Simulation summary

With HSE06, we obtain for a Si–Si defect pair (Si_Y–Si_Y) in cubic yttrium oxide (remark: the host may rearrange around Si_Y–Si_Y(-2)) a magnetic moment (q = -2) of 0 μ_B.
With r2SCAN, we obtain for bismuth indate (space group Pna2_1) a largest phonon frequency in the Brillouin zone of 595 cm^-1, an average phonon frequency of 278 cm^-1, a θD (from mean phonon frequency) of 534 K, a largest gap in the phonon spectrum of 0 cm^-1, a vibrational energy at 0 K of 51.8 meV per atom and a specific heat cv at 298 K of 0.281 J/g·K.
Calculations on Sr4SbAsO (space group I4mm) with r2SCAN yield a shear modulus of elasticity of 31 GPa and a Young modulus of 75 GPa.
Calculations on ReBeSr2N4 (space group P2_1/m) with HSE06 yield a calculated Eg (with SOC) of 0.00 eV.
With r2SCAN+U, we obtain for NaYbMnO3 (space group Cmcm) an E_above_hull of 231 meV per atom, a crystallographic density Dx of 5.09 g/cc and a spin-orbit-corrected formation energy per atom of -2.373 eV per atom.
With r2SCAN, we obtain for the 99Ru Mössbauer spectrum of BiCm3Ru4O14 (space group C2) a mean isomer shift δ with respect to metallic ruthenium of -0.31 mm/s.
With r2SCAN, we obtain for TiAlCa2Si2O9F (space group P1) a 11 component of the elastic stiffness tensor in Voigt notation of 261 GPa, a 12 component of the elastic stiffness tensor in Voigt notation of 94.7 GPa, a 13 component of the elastic stiffness tensor in Voigt notation of 86.6 GPa, a 22 component of the elastic stiffness tensor in Voigt notation of 264 GPa, a 23 component of the elastic stiffness tensor in Voigt notation of 73.1 GPa and a 33 component of the elastic stiffness tensor in Voigt notation of 218 GPa.
Calculations on the 99Ru Mössbauer resonance in RhRu2V (space group P4/mmm) with r2SCAN yield a δIS (Ru, rel. to Ru metal) of 0.06 mm/s, a quadrupole coupling eQV_zz at the Ru site of -0.08 mm/s, an electric field gradient Vzz at Ru of -1.08 ×10²¹ V/m² and an asymmetry parameter of the electric field gradient at Ru of 0.77.
With r2SCAN, we obtain for a vacancy–F defect pair (V_Ga–F_i) in wurtzite gallium nitride (space group P6_3mc) (remark: v_Ga–F_i(-4) may not be converged; v_Ga–F_i can rearrange into a lower defect) a transition level (2-/4-) above Ev of 2.32 eV.
Calculations on a CuZr4P(111) slab (space group P4/mcc) with r2SCAN yield a γ_surf of 1.86 J m⁻².
Calculations on In2AgCu (space group Amm2) with r2SCAN yield a bare intraband plasma frequency ħω_p of 8.03 eV, an unscreened plasma energy (minimum over polarisation directions) of 7.56 eV, an energy of the lowest-lying plasmon of 10.82 eV, a plasmonic quality factor −ε1/ε2 at 633 nm of 0.98, a solar absorptance αs (opaque) of 19 % and a luminous transmittance of a 10 nm thick film of 18 %.
Calculations on Ga2CrMo5 (space group P-4m2) with r2SCAN yield a bulk elastic modulus of 217 GPa.
Calculations on ordered Rb0.75K0.25TlCl2 (space group R-3m) with r2SCAN+rVV10 yield an average Bader volume per Rb atom of 27.9 Å^3, an average Bader volume per K atom of 22.1 Å^3, an average Bader volume per Tl atom of 33.1 Å^3 and an average Bader volume per Cl atom of 36.1 Å^3.
Calculations on ZrIrSb (space group F-43m) with r2SCAN (remark: signs depend on the cell's orientation) yield a r41 (ionic) of -1.18 pm/V.
With PBEsol, we obtain for CsNbI6 (space group R-3m) a me* of 0.37 mₑ.
With r2SCAN+rVV10, we obtain for C9H11NO5 (space group P2_1) a slope of Eg versus pressure of -116 meV/GPa, a calculated volume deformation potential of the band gap aV of 1.72 eV, a calculated direct band gap deformation potential ∂Eg,dir/∂ln V of 1.54 eV and a B of 14.8 GPa.
With HSE06, we obtain for a vacancy–vacancy defect pair (V_O–V_O) in wurtzite zinc oxide (space group P6_3mc) (remark: v_O–v_O(+4) may not be converged) a binding energy of the complex for V_O^{2+} + V_O^{2+} ⇌ (V_O-V_O)^{4+} (energy released on pairing) of -1.50 eV.
With SevenNet-0 (machine-learned potential), we obtain for LiCa4Al3N6 (space group Im-3m) a wavenumber of the lowest-lying optical phonon at the Brillouin zone centre (negative if imaginary) of -133.0 cm^-1.
With r2SCAN, we obtain for Zn11Ce (space group I4_1/amd) a Re εr at 633 nm wavelength of -8.3 and an imaginary permittivity ε″ at 633 nm of 38.
With r2SCAN, we obtain for Na2PdPb (space group C2/m) a volume of 25.5 Å³ per atom.
Calculations on Zr3In on Si(110) with r2SCAN with HSE06 band edges (remark: this method failed its lab check) yield an n-type barrier height of 0.42 eV and a p-type barrier height of 0.70 eV.
Calculations on Al3ScC3 (space group P6_3/mmc) with HSE06 yield a high-frequency dielectric constant ε∞ of 9.06, a refractive index n of 3.01, a Δn of 0.177, a normal-incidence reflectivity from ε∞ of 0.251 and an electronic polarizability αe of 14.1 Å³ per formula unit.
Calculations on CuNbF6 (space group Fm-3m) with r2SCAN yield an electric field gradient Vzz at Cu of 0.00 ×10²¹ V/m², an electric field gradient Vzz at Nb of 0.00 ×10²¹ V/m², an electric field gradient Vzz at F of 6.43 ×10²¹ V/m² and an asymmetry parameter of the electric field gradient at F of 0.00.
With r2SCAN, we obtain for PuCa3N4 (space group P2/c) an E_above_hull of 6 meV per atom, a cohesive energy per atom of 4.84 eV per atom, a crystallographic density Dx of 5.98 g/cc and a spin-orbit-corrected formation energy per atom of -1.315 eV per atom.